Simulation summary

Hf2Pb (I4/mmm) / PBEsol / volume of the unit cell 131.0 Å³ / number of atoms in the cell 6
La3RhSn2 (Pnma) / r2SCAN+rVV10 / unit-cell volume 705.6 Å³ / number of formula units Z 4
CsMgF3 (Pm-3m) / MACE-MPA-0 (machine-learned potential) / unit cell volume 76.35 Å³ / number of atoms in the cell 5
Tb4GaSbS9 (Aea2) / LAK / volume of the conventional unit cell (120 atoms) 2767 Å³
cubic RbBH4 (F-43m) / r²SCAN / cell volume 333.1 Å³ / number of atoms in the cell 24
In2AlSb3 (P-3m1) / MACE-MPA-0 (machine-learned potential) / unit cell volume (6 atoms) 162.7 Å³
cubic SrRuO3 / r2SCAN-L / unit cell volume (Z = 1) 61.90 Å³
RbCaSbBr6 (P312) / PBEsol / conventional cell volume 346.1 Å³ / number of formula units Z 1
LaY2ScP4 (Imma) / r²SCAN / unit cell volume (Z = 4) 745.3 Å³
MgCuSTe (P4/mmm) / HSE06 / volume of the unit cell (4 atoms) 79.78 Å³
WAs (I41md) / r²SCAN / cell volume 130.0 Å³ / number of atoms in the cell 8
CaAl2Ge2O8 (P-3) / PBEsol / conventional cell volume 178.1 Å³ / number of formula units Z 1
1T-ZrS2 (P-3m1) / r2SCAN-L / volume of the conventional unit cell 71.10 Å³ / number of formula units Z 1
Li2CaGe2Te4 (R-3m) / r2SCAN+rVV10 / unit cell volume (hexagonal axes) 717.9 Å³ / number of formula units Z 3 / volume per atom 26.59 Å³
chalcopyrite ZnSiSb2 / r2SCAN+D4 / unit-cell volume (16 atoms) 434.2 Å³
HfTiMo (P3m1) / r²SCAN / volume of the unit cell 53.55 Å³ / number of formula units Z 1
Ga2TeSe (P3m1) / LDA / cell volume 208.6 Å³ / number of formula units Z 2
Zr4AuGe (I422) / PET-OMAD-S (machine-learned potential) / unit cell volume 240.3 Å³ / number of atoms in the cell 12
Y2C (Cmcm) / optPBE-vdW / volume of the conventional unit cell 282.3 Å³ / number of formula units Z 4
Ba4RhAsBr2 (P2/m) / r2SCAN+D3(BJ) / conventional cell volume 290.4 Å³ / number of formula units Z 1
C4H10Br2CuN10 (P-1) / r2SCAN+D3(BJ) / unit cell volume 287.3 Å³ / number of atoms in the cell 27
Sr4Ca2SnGeSe8 (C2/m) / r²SCAN / unit cell volume 909.1 Å³ / number of formula units Z 2 / volume per atom 28.41 Å³
Y2Pt2Sn (P4/mbm) / r²SCAN / cell volume 219.9 Å³ / number of atoms in the cell 10
MgIn2SiN4 (I-42m) / MACE-MPA-0+D3(BJ) (machine-learned potential) / unit cell volume 206.0 Å³ / number of formula units Z 2
Cr5Si3 (I4/mcm) / r²SCAN / volume of the unit cell (32 atoms) 390.1 Å³
SrAu3 (Pnma) / r2SCAN+rVV10 / volume of the unit cell (Z = 4) 359.8 Å³
Na2Pb(BO3)2 (R-3) / r²SCAN / conventional cell volume (hexagonal axes, Z = 3) 374.2 Å³
NiMn (P4/mmm) / LDA (remark: doubtful: the run may have ended in a false, metastable or unconverged electronic or spin state) / unit-cell volume (2 atoms) 20.74 Å³
CaTe (P63/mmc) / PBEsol / conventional cell volume 154.4 Å³ / number of atoms in the cell 4
Mg3Hg3Se4Te2 (P3m1) / r²SCAN / unit cell volume 361.7 Å³ / number of atoms in the cell 12
Ca3Mg4Sc (P4/mmm) / PET-OMAD-S (machine-learned potential) / volume of the unit cell 223.6 Å³ / number of atoms in the cell 8 / volume per atom 27.95 Å³
Ti2Fe2CoIrAl2 (P-4m2) / r²SCAN / unit cell volume 100.6 Å³ / number of atoms in the cell 8 / volume per atom 12.57 Å³